Calculated properties

r²SCAN+rVV10 with HSE06 band edges predicts that Bi2S3 (100) (Pnma) covered by Nb2Se3 (10-1) (P2_1/m) (remark: this method failed a lab check: a barrier's change between two metals on one substrate) has a hole barrier of 1.50 eV. r²SCAN+rVV10 with HSE06 band edges predicts that the Sn (101)/ML BiOCl junction (remark: this method failed a lab check: a barrier's change between two contacts, against spectra) has a hole barrier of 3.769 eV. r²SCAN with HSE06 band edges gives crystalline Zr3AlN4 on a-HfO2, interfacial oxygen 7 nm⁻² (remark: a learned potential made the glass; doubtful) a hole barrier of 3.542 eV. r²SCAN with hybrid band edges predicts that the GaN/a-Ba0.7La0.3O1.15 interface (remark: a learned potential made the glass) has a hole barrier of -0.196 eV.